Simulation summary

Cu3HfTi (No. 129) was studied in DFT (r2SCAN), where its unit cell volume equals 145.7 Å³, its number of formula units Z equals 2 and its volume per atom equals 14.57 Å³.
Within DFT (r2SCAN), CuS3ScSn (No. 63) is found to have a conventional cell volume (Z = 4) of 466.6 Å³ and a volume per atom of 19.44 Å³.
Al2O6ScY (No. 31) was studied in DFT (r2SCAN), where its volume of the unit cell equals 195.0 Å³, its number of atoms in the cell equals 20 and its volume per atom equals 9.750 Å³.
S4TaZr (No. 10) was studied in r2SCAN+D4, where its cell volume (Z = 1) equals 127.6 Å³ and its volume per atom equals 21.26 Å³.
As2GaIn (No. 31) was studied in DFT-LDA, where its cell volume (8 atoms) equals 196.9 Å³.
Ce2LaN4Y (No. 10) was studied in DFT (r2SCAN), where its cell volume V (Z = 1) equals 131.4 Å³.
GaHo3S6 (No. 36) was studied in r2SCAN+rVV10, where its conventional cell volume (Z = 4) equals 888.8 Å³.
Within PET-OMat-S (machine-learned potential), AsFe (No. 225) (remark: not the ground state) is found to have a cell volume V of 121.0 Å³, a number of formula units Z of 4 and a volume per atom of 15.12 Å³.
Within SevenNet-l3i5 (machine-learned potential), Al2CaIn2 (No. 44) is found to have a unit-cell volume of 246.8 Å³, a number of atoms in the cell of 10 and a volume per atom of 24.68 Å³.
Within vdW-DF3-opt2, BiO2 (No. 15) is found to have a volume of the unit cell of 343.9 Å³ and a number of atoms in the cell of 24.
Within OFR2, β-ZrSi (Cmcm) is found to have a volume of the unit cell of 139.1 Å³, a number of atoms in the cell of 8 and a volume per atom of 17.39 Å³.
Within SevenNet-0 (machine-learned potential), Hg2Mg3S4Se (R3m) is found to have a cell volume V (hexagonal axes) of 758.8 Å³ and a number of atoms in the cell of 30.